| Formula | Symmetry | System | Theory | Result |
|---|---|---|---|---|
| Ca₆As₂ON | #123 | - | r2SCAN | η of the EFG at N 0.00; absolute value of the nuclear quadrupole coupling constant of nitrogen 0.090 MHz; highest ν_NQR(N) 0.067 MHz |
| Ir2HfSi | Cmcm | - | r2SCAN | η of the EFG at Si 0.81 |
| Rh₅Pt₆Cu | #71 | - | r2SCAN | η of the EFG at Cu 1; absolute value of the nuclear quadrupole coupling constant of copper 1.77 MHz; highest ν_NQR(Cu) 1.02 MHz |
| La₂MnIr₄Ga₃ | #115 | - | r2SCAN | η of the EFG at La 0.85; absolute value of the nuclear quadrupole coupling constant of lanthanum 1.69 MHz; highest ν_NQR(La) 0.334 MHz; principal EFG component V_zz at the Mn site 1.14 ×10²¹ V/m²; η of the EFG at Mn 0.00 |
| Ba₃SrCa₂ | #123 | - | r2SCAN | η of the EFG at Ca 0.00 |
| MnNiIr₂ | #123 | - | r2SCAN | η of the EFG at Mn 0.00; principal EFG component V_zz at the Ni site 1.36 ×10²¹ V/m²; η of the EFG at Ni 0.00 |
| NiIrF6 | P-31c | - | r2SCAN+U | η of the EFG at Ni 0.00; principal EFG component V_zz at the F site 18.1 ×10²¹ V/m²; η of the EFG at F 0.12 |
| Na₃AsSe₄ | #217 | - | r2SCAN+rVV10 | η of the EFG at Se 0.00 |
| Sr₂Ti₂SbAsOF₂ | #107 | 121Sb Mössbauer resonance | r2SCAN | η of the EFG at Sb 0.01 |
| LaCo₃Cr₄O₁₂ | #204 | - | r2SCAN+U | η of the EFG at Cr 0.00; absolute value of the nuclear quadrupole coupling constant of chromium 0.998 MHz; highest ν_NQR(Cr) 0.499 MHz; principal EFG component V_zz at the O site -6.37 ×10²¹ V/m²; η of the EFG at O 0.53; absolute value of the nuclear quadrupole coupling constant of oxygen 3.94 MHz |
| Sr₆PN₂ | #148 | - | r2SCAN+rVV10 | η of the EFG at N 0.00 |
| LiZr2(PO4)3 | R-3c | - | r2SCAN | η of the EFG at P 0.14 |
| BaMg₂Pt₃ | #191 | - | r2SCAN | η of the EFG at Ba 0.00; principal EFG component V_zz at the Mg site -2.54 ×10²¹ V/m²; η of the EFG at Mg 0.00 |
| Cu₂ZnNiTe₄ | #121 | - | r2SCAN+rVV10 | η of the EFG at Te 0.16 |
| Ba6CuAg | P-31c | - | r2SCAN | η of the EFG at Ag 0.00 |
| MnRhAsO₆ | #163 | - | r2SCAN+U | η of the EFG at O 0.28; absolute value of the nuclear quadrupole coupling constant of oxygen 6.86 MHz; highest ν_NQR(O) 2.03 MHz |
| CaLa2C | P-3m1 | - | r2SCAN | η of the EFG at C 0.00 |
| Mo2Ni3Pt3 | Immm | - | r2SCAN | η of the EFG at Mo 0.09 |
| CsLiUI₆ | #163 | - | r2SCAN+U | η of the EFG at I 0.66; absolute value of the nuclear quadrupole coupling constant of iodine 236 MHz; highest ν_NQR(I) 66.0 MHz |
| Mn₂CoNi | #123 | - | r2SCAN | η of the EFG at Ni 0.00; absolute value of the nuclear quadrupole coupling constant of nickel 9.41 MHz; highest ν_NQR(Ni) 4.70 MHz |
| Mg₂FeO₄ | #227 | - | r2SCAN+U | η of the EFG at O 0.00; absolute value of the nuclear quadrupole coupling constant of oxygen 3.68 MHz; highest ν_NQR(O) 1.10 MHz |
| Sr4MgFe3O12 | Im-3m | - | r2SCAN+U | η of the EFG at Fe 0.00 |
| HfRhPt4 | C2/m | - | r2SCAN | η of the EFG at Hf 0.72; principal EFG component V_zz at the Rh site 2.76 ×10²¹ V/m²; η of the EFG at Rh 0.47 |
| CaLaPd₂Pt₆B₂ | #191 | - | r2SCAN | η of the EFG at B 0.00 |
| Hg3HfSe2F6 | P-3m1 | - | r2SCAN | η of the EFG at Hf 0.00; principal EFG component V_zz at the Se site -6.03 ×10²¹ V/m²; η of the EFG at Se 0.00 |
| Rb₂LiHgCl₅ | #36 | - | r2SCAN+rVV10 | η of the EFG at Li 0.99; absolute value of the nuclear quadrupole coupling constant of lithium 0.065 MHz; highest ν_NQR(Li) 0.038 MHz |
| Ba2Sr13 | P-1 | - | r2SCAN | η of the EFG at Ba 0.50 |
| Na₃SbS₄ | #217 | - | r2SCAN | η of the EFG at S 0.00; absolute value of the nuclear quadrupole coupling constant of sulfur 32.4 MHz; highest ν_NQR(S) 16.2 MHz |
| ScMgHf | #129 | - | r2SCAN | η of the EFG at Hf 0.00; absolute value of the nuclear quadrupole coupling constant of hafnium 252 MHz; highest ν_NQR(Hf) 54.0 MHz |
| FeRh₂Ir | #139 | - | r2SCAN | η of the EFG at Fe 0.25; principal EFG component V_zz at the Rh site 1.23 ×10²¹ V/m²; η of the EFG at Rh 0.41 |
| MgAl₂O₄ spinel | #227 | - | r2SCAN | η of the EFG at O 0.00; absolute value of the nuclear quadrupole coupling constant of oxygen 1.01 MHz; highest ν_NQR(O) 0.304 MHz |
| Ni₂IrSi | #123 | - | r2SCAN | η of the EFG at Ni 0.99; absolute value of the nuclear quadrupole coupling constant of nickel 7.90 MHz; highest ν_NQR(Ni) 4.55 MHz; principal EFG component V_zz at the Si site 2.13 ×10²¹ V/m²; η of the EFG at Si 0.00 |